crystal  space group  case  method  remark  result  measured
LaMnO4  P2_1/c  -  r²SCAN+U  -  E_hull 61 meV/atom; D_calc 5.21 g cm⁻³  -
ordered Al0.25In0.75P0.25As0.25Sb0.5  Cm  -  r²SCAN  -  average volume per atom 29.5 Å³ per atom  -
SrCu2Zn4  I4/mmm  -  r²SCAN  -  orbital-resolved DOS at E_F for Sr 4d (eV⁻¹ per Sr atom) 0.56; orbital-resolved DOS at E_F for Cu 3d (eV⁻¹ per Cu atom) 0.082; orbital-resolved DOS at E_F for Zn 3d (eV⁻¹ per Zn atom) 0.006  -
Ba7Ca2Mn3Cr2O20  C2/m  -  r²SCAN+U  -  formation enthalpy -2.73 eV per atom  -
CsBa6HfRu4O18  P-3m1  -  r²SCAN+rVV10  -  modulus of elasticity in shear 42 GPa; modulus of elasticity in tension 106 GPa  -
LaMgNiIn3  Pmma  -  r²SCAN  -  modulus of elasticity in shear 42.5 GPa; modulus of elasticity in tension 106 GPa; Poisson's coefficient ν 0.24; D_calc 7.06 g cm⁻³; bulk modulus B 69.0 GPa; A_U 0.42  -
NbNiSi  Pnma  -  r²SCAN  -  400–700 nm absorption cross section per volume of a sphere in water in the small-particle limit 12 μm²/μm³; 700–1350 nm absorption cross section per volume of a sphere in water in the small-particle limit 4.3 μm²/μm³  -
TiSi on Si(001), with segregated Ir  -  -  r²SCAN with HSE06 band edges  this method failed its lab check  n-SBH 0.64 eV; p-SBH 0.47 eV  -
CrS  P6_3/mmc  -  DFT-LDA  not the ground state; doubtful: it relaxed to a cell whose proportions differ from the given one's by over 8%  D(E) averaged from about 0.2 eV below to about 0.2 eV above E_F 1.247 states/eV per atom; Fermi-surface average of v_F 2.713 10⁵ m/s; highest spin magnetic moment among all atomic sites 0.000 μB  CrS (C2/c): ordered moment 3.4 μB (for Cr, 77 K)
Mn2NiPdAl4  Pmmm  2/2 SL  GGA-PBEsol  -  average volume per atom 12.7 Å³ per atom  -
MnNi4Rh  C2/m  -  r²SCAN + spin-orbit coupling  -  spin magnetisation 1.21 T  -
Ca2Ti2SnO8  C2/m  [001] axis strained uniaxially by -1.5%  DFT-LDA  -  theoretical bandgap energy 3.05 eV  -
Th2Re2Si2C  C2/m  electrons  HSE06 + spin-orbit coupling  -  (S²σ/τ)_max at T = 300 K 3.5 ×10¹⁰ W/(m K² s); (S²σ/τ)_max at T = 600 K 11 ×10¹⁰ W/(m K² s); (S²σ/τ)_max at T = 900 K 16 ×10¹⁰ W/(m K² s)  -
Mn2Os(CN)6  P-31m  -  HSE  -  theoretical bandgap energy 4.23 eV  -
C4H6FO6Tb  C2/m  -  r²SCAN+rVV10  4f levels left out  theoretical bandgap energy 5.26 eV  -
Na3NiCr2S6  C2/m  -  r²SCAN shifted to the HSE06 gap  -  static index of refraction (electronic only) 2.93; ion-clamped dielectric constant 8.59; n(589 nm) 3.03; birefringence Δn at long wavelengths 0.521; optical anisotropy Δn (589 nm) 0.870; photon energy at which the direct absorption coefficient reaches 1 μm⁻¹ 0.90 eV  -
ScZr2Fe  Pnma  -  r²SCAN  -  resistivity × MFP, worst axis 36.0 ×10⁻¹⁶ Ω m²  -
Cu10MgO2(PO4)6  P-1  -  r²SCAN  -  E_hull 38 meV/atom; cohesive energy 4.80 eV per atom; D_calc 4.25 g cm⁻³  -
CoAs2  Pnnm  -  HSE06 + spin-orbit coupling  -  thermopower S (undoped, c direction, 300 K) -3 μV K⁻¹; thermopower S (undoped, c direction, 600 K) -6 μV K⁻¹; thermopower S (undoped, c direction, 900 K) -9 μV K⁻¹  -
Pt3AuSn6  R-3m  119Sn Mössbauer spectrum  r²SCAN  -  average Mössbauer isomer shift (IS) referenced to CaSnO3 or SnO2 2.03 mm/s  -
BiNbO4  P2_1  -  HSE  -  theoretical bandgap energy 3.97 eV  BiNbO4 (phase not stated): band gap 2.6 eV
Nb3Te0.75Pb0.25  Pm-3n  random alloy  r²SCAN  -  E_mix -23.7 meV/atom; solid-solution interaction parameter W -0.506 eV per shared site; net spin magnetic moment per atom 0.00 Bohr magnetons per atom; D_calc 9.58 g cm⁻³; relative volume of mixing ΔV_mix/V_Vegard -0.2 %  -
wurtzite AlN  P63mc  Ge on Al's site next to a vacancy of N  HSE  shallow levels aren't counted  max. stable charge state 3 e  -
Sr2Pt3AlSi4  P-4m2  -  r²SCAN  -  spectral width of the hyperbolic regime 0.00 eV; mean interband ε″ (800–2500 nm) 30  -
HfTi3CN3  Pm-3m  -  r²SCAN  -  N 2p electron count per atom (filled states) 4.2; mean energy of the filled nitrogen 2p states measured from the Fermi level -5.45 eV  -
V3AsN  Cmcm  -  r²SCAN  -  distance between the nearest vanadium and nitrogen atoms 1.92 Å; distance between the nearest vanadium and arsenic atoms 2.56 Å  -
CaCoNiAs2  I-4m2  -  r²SCAN  -  spectral width of the hyperbolic regime 0.00 eV; mean interband ε″ (800–2500 nm) 27  -
ZnO(10-10) covered by ScRh3  -  -  r²SCAN  -  interface energy per unit area -1.20 J/m²  -
Zn3MnTe4  P-43m  at 600 K  r²SCAN+rVV10  -  lattice contribution to the thermal conductivity 5.1 W/m·K; isotopically pure lattice thermal conductivity 5.2 W/m·K; lattice thermal conductivity including grain-boundary scattering (100 nm grains) 2.7 W/m·K; lattice thermal diffusivity 3.6 mm²/s; isochoric heat capacity per unit volume 1.42 MJ/(m³ K); anharmonic phonon linewidth as a percentage of phonon frequency (weighted by heat capacity) 3.2  -
SrGd2O4  Pnma  -  Boltzmann equation in r²SCAN  without scattering by spins  κ_ph anisotropy (most conductive over least conductive direction) at T = 300 K in r2SCAN 2.44; minimum over directions of the r2SCAN lattice thermal conductivity (LTC) at 300 K 2.06 W/m·K; lattice thermal conductivity (κ_xx + κ_yy + κ_zz)/3 at 300 K (r2SCAN, BTE) 3.08 W/m·K  -
BaRhZn2  R3m  -  r²SCAN  -  mean net atomic charge of Ba from Bader analysis 1.18 e; mean net atomic charge of Rh from Bader analysis -1.09 e; mean net atomic charge of Zn from Bader analysis -0.05 e  -
CaFeV(P2O7)2  P1  -  r²SCAN+U  -  elastic constant C24 6.3 GPa; elastic constant C25 1.2 GPa; elastic constant C26 11.3 GPa; elastic constant C34 1.1 GPa; elastic constant C35 5.6 GPa; elastic constant C36 24.0 GPa  -